Calculations on monoclinic Ba2SiS4 in P2_1/c with r2SCAN+rVV10 yield a conduction-band effective mass at 4° from the a axis of 1.3 m_0, an electron effective mass along [010] of 2.3 m_0 and a conduction-band effective mass at 4° from the normal to the (001) plane of 6.1 m_0.
Calculations on TlCrTe2 in P-3m1 with r2SCAN+rVV10 yield a stiffness coefficient c11 of 72.8 GPa, a stiffness coefficient c12 of 30.3 GPa, a stiffness coefficient c13 of 29.6 GPa, a stiffness coefficient c33 of 72.5 GPa, a stiffness coefficient c44 of 25.7 GPa and a stiffness coefficient c14 of -5.8 GPa.
With PBEsol+D3(BJ), we obtain for rhombohedral SnAuCu in R-3m (lattice fixed to that of CuInSn) an electronic DOS in a window of about ±0.2 eV centered on the Fermi energy of 0.394 states/eV per atom.
Calculations on monoclinic Ga3Rh2Ca2 in C2/m with DFT-r2SCAN yield a formation energy per atom of -0.72 eV per atom.
With GW (G0W0 from r2SCAN), we obtain for trigonal IrSrTeO6 in P312 a quasiparticle residue at the top of the valence band of 0.71 and a quasiparticle renormalization factor Z at the CBM of 0.72.
Calculations on monoclinic Ge6H22N2O6P2 in P2_1/c with HSE06+D3(BJ) yield a calculated bandgap energy of 4.75 eV.
Calculations on orthorhombic Ag4CaSi2 in Cmmm with DFT-r2SCAN yield a bulk modulus of 88 GPa.
With r2SCAN+U, we obtain for rhombohedral Mn8Ca5O13 in R3m a shear modulus of elasticity of 67.9 GPa, a modulus of elasticity of 176 GPa, a Poisson's coefficient ν of 0.29, a crystallographic density D_x of 4.53 g cm⁻³, a bulk modulus of elasticity of 142 GPa and a universal elastic anisotropy (A_U) of 0.20.